DFT results

| Formula | Symmetry | Case | Functional | Result |
|---|---|---|---|---|
| Ir₆W | P6₃/m | - | DFT-r2SCAN | volume 14 Å^3/atom |
| (110) AlFe₂Ti surface | Fm-3m | 8.1 Å film | PBEsol+DMFT | max. long-lived d moment (PM state) 0.910 μ_B; maximum short-time (τ = 0) d-shell moment 1.942 μ_B; mass enhancement m*/m 1.818 |